{"formula": "Ti₂Mn₃Fe", "sg": "R3̄m", "xc": "GGA-PBEsol", "unit cell volume (hexagonal axes, 18 atoms) [Å³]": 219.6}
{"formula": "CaNi₄B", "sg": "P6/mmm", "xc": "GGA-PBE", "unit cell volume (Z = 2) [Å³]": 149.8}
{"formula": "olivine Cd₂GeO₄", "xc": "GGA-PBEsol", "unit cell volume (28 atoms) [Å³]": 382.5}
{"formula": "Ga₃PAsSb", "sg": "Imm2", "xc": "GGA-PBEsol", "unit cell volume [Å³]": 283.1, "number of formula units Z": 2}